Computed values

ordered AgTe₀.₂₅S₁.₇₅ [Pm] by r²SCAN → net moment 0.00 μB per atom
Hg₂Mg [I4/mmm], compare: mixture by PBEsol → band gap in PBEsol 0.00 eV [measured: band gap = 0 eV (tI6 (MoSi2), a metal, no gap)]
FeO₃Sr₂ [Immm] by r²SCAN → net moment 0.00 μB per atom
AlCo₂Ge₂ [P-3m1] by r²SCAN → density 7.28 g/cm³, energy above competing phases 80 meV/atom, cohesive energy 4.34 eV/atom, states at Fermi level 0.34 per eV per atom